Crystal  Symmetry  Theory  Splitting of the top two valence bands [eV]
C5H8N4O2  Pca21  r2SCAN+rVV10  0.00